First-principles data

## MnN2Se2 (P-3m1, No. 164)
r²SCAN+rVV10 results
cell volume V: 107.1 Å³
number of formula units Z: 1
volume per atom: 21.42 Å³

## CdZn2STe2 (I-4m2, No. 119)
r2SCAN results
cell volume V (12 atoms): 327.5 Å³

## Ge5MoRh4 (P4/mmm, No. 123)
HSE06 results
cell volume V: 141.3 Å³
number of atoms in the cell: 10
volume per atom: 14.13 Å³

## MnNiAl (P4mm)
r2SCAN results
cell volume V (Z = 2): 75.24 Å³

## Ti2CuN (Cmcm, No. 63)
r2SCAN results
cell volume V: 192.2 Å³
number of atoms in the cell: 16

## TaV2Ge2 (P4/mbm, No. 127)
PBEsol results
cell volume V: 145.4 Å³
number of formula units Z: 2

## CaV2O6 (C2/m, No. 12)
PET-MAD-S 1.6 (machine-learned potential) results
cell volume V: 276.5 Å³
number of formula units Z: 2

## Nb3V (Fm-3m, No. 225)
PET-OMAD-S (machine-learned potential) results
cell volume V (16 atoms): 263.2 Å³

## Cs2TeCl4Br2 (I4/mmm, No. 139)
PET-OMAD-S (machine-learned potential) results
cell volume V: 594.7 Å³
number of atoms in the cell: 18

## Lu2HfO5 (Imm2, No. 44)
r2SCAN results
cell volume V (16 atoms): 209.4 Å³

## TiZrS4 (P-3m1, No. 164)
r²SCAN+D3(BJ) results
cell volume V: 250.6 Å³
number of formula units Z: 2
volume per atom: 20.88 Å³

## tau-Hf2Ni21B6
r2SCAN results
cell volume V: 1151 Å³
number of atoms in the cell: 116
volume per atom: 9.920 Å³